{"compound": "ordered CdSe0.2S0.8", "space_group": "No. 36", "method": "HSE", "theoretical lowest direct bandgap [eV]": 2.07, "theoretical SOC-corrected band gap [eV]": 2.03}
{"compound": "Cl8 Li3 Os1", "space_group": "No. 21", "method": "r²SCAN", "E_coh (SOC) [eV atom⁻¹]": 3.19}
{"compound": "Bi2 Cu2 O4 Se2 Zr1", "space_group": "No. 139", "method": "r²SCAN", "shear modulus G [GPa]": 52.1, "Young modulus [GPa]": 136, "lateral contraction ratio ν": 0.30, "mass per unit volume [g/cm³]": 8.41, "incompressibility K [GPa]": 111, "universal anisotropy": 0.59}
{"compound": "Ge3SnSe2Te2", "space_group": "P4mm", "method": "PET-OMat-S (machine-learned potential)", "formation energy per atom [eV atom⁻¹]": -0.20}
{"compound": "perovskite CaFeO3", "space_group": "No. 62", "method": "r2SCAN+U", "atomic volume [Å^3/atom]": 10.7}
{"compound": "bixbyite In2O3", "space_group": "Ia-3", "system": "Mg on In's site next to a vacancy of In", "method": "r²SCAN", "metastable (3−/2−) level relative to the valence band maximum [eV]": 1.54}
{"compound": "BaAuSn3", "space_group": "I4mm", "method": "r2SCAN, with independent particles", "imaginary refractive index k of the film at 365 nm": 3.22, "film refractive index at 365 nm": 1.95}
{"compound": "tetragonal GeO2", "system": "defect pair of As on the Ge site and N on the O site", "method": "HSE", "remark": "As_Ge–N_O(+4) has rearranged away from the named sites; As_Ge–N_O(+4) may not be converged", "metastable (4+/5+) level relative to the valence band maximum [eV]": 0.01, "metastable (4+/5+) level's depth below the conduction band minimum [eV]": 3.73, "metastable (3+/4+) level relative to the valence band maximum [eV]": 0.70, "metastable (3+/4+) level's depth below the conduction band minimum [eV]": 3.04}